Calculated properties

RbSrCO3F in P-6m2, conduction-band electrons; r2SCAN+SOC; Seebeck coefficient at 300 K (doping 1e+18 per cm³): -422 μV/K; Seebeck coefficient at 300 K (doping 1e+19 per cm³): -230 μV/K; Seebeck coefficient at 300 K (doping 1e+20 per cm³): -78 μV/K
Al2InSb3 in Cc, conduction-band electrons; HSE06+SOC; Seebeck coefficient at 300 K (doping 1e+18 per cm³): -473 μV/K; Seebeck coefficient at 300 K (doping 1e+19 per cm³): -280 μV/K; Seebeck coefficient at 300 K (doping 1e+20 per cm³): -122 μV/K; Seebeck coefficient at 300 K (doping 1e+21 per cm³): -48 μV/K
V2Ta2SrO11 in Cm, hole transport; HSE06+SOC; Seebeck coefficient at 300 K (doping 1e+18 per cm³): 657 μV/K; Seebeck coefficient at 300 K (doping 1e+19 per cm³): 459 μV/K; Seebeck coefficient at 300 K (doping 1e+20 per cm³): 264 μV/K; Seebeck coefficient at 300 K (doping 1e+21 per cm³): 106 μV/K
α-CrCdO4, hole transport; HSE06+SOC; Seebeck coefficient at 300 K (doping 1e+18 per cm³): 537 μV/K; Seebeck coefficient at 300 K (doping 1e+19 per cm³): 341 μV/K; Seebeck coefficient at 300 K (doping 1e+20 per cm³): 160 μV/K; Seebeck coefficient at 300 K (doping 1e+21 per cm³): 71 μV/K
CaSi2B2O8 in P-1, hole transport; HSE06+SOC; Seebeck coefficient at 300 K (doping 1e+18 per cm³): 651 μV/K; Seebeck coefficient at 300 K (doping 1e+19 per cm³): 453 μV/K; Seebeck coefficient at 300 K (doping 1e+20 per cm³): 255 μV/K; Seebeck coefficient at 300 K (doping 1e+21 per cm³): 73 μV/K
Ba3Bi2O6 in P-1, electrons; HSE06+SOC; Seebeck coefficient at 300 K (doping 1e+18 per cm³): -660 μV/K; Seebeck coefficient at 300 K (doping 1e+19 per cm³): -462 μV/K; Seebeck coefficient at 300 K (doping 1e+20 per cm³): -264 μV/K; Seebeck coefficient at 300 K (doping 1e+21 per cm³): -56 μV/K
Si2Se in Cmcm, electrons; r2SCAN+SOC (remark: The undoped crystal's own electrons and holes change the coefficient by 10 μV/K or more up to 10¹⁹ per cm³ at 300 K, up to 10¹⁹ at 600 K and up to 10²⁰ at 900 K, and the second set's often at heavier doping and lower temperature too. Those values hang on the gap, and on giving electrons and holes the same relaxation time. r2SCAN usually makes a gap too narrow. HSE06 gives these bands a gap of 0.50 eV); Seebeck coefficient at 300 K (doping 1e+18 per cm³): -59 μV/K; Seebeck coefficient at 300 K (doping 1e+19 per cm³): -197 μV/K; Seebeck coefficient at 300 K (doping 1e+20 per cm³): -77 μV/K
zinc blende ZnS, hole transport; r2SCAN+SOC; Seebeck coefficient at 300 K (doping 1e+18 per cm³): 584 μV/K; Seebeck coefficient at 300 K (doping 1e+19 per cm³): 388 μV/K; Seebeck coefficient at 300 K (doping 1e+20 per cm³): 205 μV/K; Seebeck coefficient at 300 K (doping 1e+21 per cm³): 66 μV/K
monoclinic NbAlO4, hole transport; HSE06+SOC (remark: The holes are so heavy that they may hop rather than move in bands, which the calculation assumes); Seebeck coefficient at 300 K (doping 1e+18 per cm³): 767 μV/K; Seebeck coefficient at 300 K (doping 1e+19 per cm³): 569 μV/K; Seebeck coefficient at 300 K (doping 1e+20 per cm³): 372 μV/K; Seebeck coefficient at 300 K (doping 1e+21 per cm³): 186 μV/K
double perovskite MoZnBa2O6, conduction-band electrons; r2SCAN+SOC; Seebeck coefficient at 300 K (doping 1e+18 per cm³): -654 μV/K; Seebeck coefficient at 300 K (doping 1e+19 per cm³): -456 μV/K; Seebeck coefficient at 300 K (doping 1e+20 per cm³): -262 μV/K; Seebeck coefficient at 300 K (doping 1e+21 per cm³): -100 μV/K
InMgDy in P-62m, hole transport; r2SCAN+SOC (remark: The undoped crystal's own electrons and holes change the coefficient by 10 μV/K or more up to 10²⁰ per cm³ at 300 K, up to 10²¹ at 600 K and up to 10²¹ at 900 K, and the second set's often at heavier doping and lower temperature too. Those values, of which some even have their sign reversed, hang on the overlap, and on giving electrons and holes the same relaxation time. r2SCAN can close a real gap. In the DFT code and without spin-orbit coupling, HSE06 gives these bands no gap); Seebeck coefficient at 300 K (doping 1e+18 per cm³): -15 μV/K; Seebeck coefficient at 300 K (doping 1e+19 per cm³): -15 μV/K; Seebeck coefficient at 300 K (doping 1e+20 per cm³): -15 μV/K; Seebeck coefficient at 300 K (doping 1e+21 per cm³): 23 μV/K
Gd2S3-type Y2O3 in Pnma, electrons; r2SCAN+SOC; Seebeck coefficient at 300 K (doping 1e+18 per cm³): -444 μV/K; Seebeck coefficient at 300 K (doping 1e+19 per cm³): -251 μV/K; Seebeck coefficient at 300 K (doping 1e+20 per cm³): -93 μV/K; Seebeck coefficient at 300 K (doping 1e+21 per cm³): -21 μV/K
Hf2Pd2AlBi in I-42d, electrons; HSE06+SOC; Seebeck coefficient at 300 K (doping 1e+18 per cm³): -429 μV/K; Seebeck coefficient at 300 K (doping 1e+19 per cm³): -241 μV/K; Seebeck coefficient at 300 K (doping 1e+20 per cm³): -122 μV/K; Seebeck coefficient at 300 K (doping 1e+21 per cm³): -36 μV/K
SnMgTeO6 in P321, conduction-band electrons; HSE06+SOC; Seebeck coefficient at 300 K (doping 1e+18 per cm³): -354 μV/K; Seebeck coefficient at 300 K (doping 1e+19 per cm³): -169 μV/K; Seebeck coefficient at 300 K (doping 1e+20 per cm³): -48 μV/K
K3YB2O6 in Pnnm, hole transport; r2SCAN+SOC; Seebeck coefficient at 300 K (doping 1e+18 per cm³): 615 μV/K; Seebeck coefficient at 300 K (doping 1e+19 per cm³): 417 μV/K; Seebeck coefficient at 300 K (doping 1e+20 per cm³): 226 μV/K; Seebeck coefficient at 300 K (doping 1e+21 per cm³): 77 μV/K
PdNaPS4 in I4/mcm, hole transport; r2SCAN+SOC (remark: The undoped crystal's own electrons and holes change the coefficient by 10 μV/K or more up to 10¹⁸ per cm³ at 900 K, and the second set's often at heavier doping and lower temperature too. Those values hang on the gap, and on giving electrons and holes the same relaxation time. r2SCAN usually makes a gap too narrow. HSE06 gives these bands a gap of 2.25 eV); Seebeck coefficient at 300 K (doping 1e+18 per cm³): 552 μV/K; Seebeck coefficient at 300 K (doping 1e+19 per cm³): 355 μV/K; Seebeck coefficient at 300 K (doping 1e+20 per cm³): 174 μV/K; Seebeck coefficient at 300 K (doping 1e+21 per cm³): 59 μV/K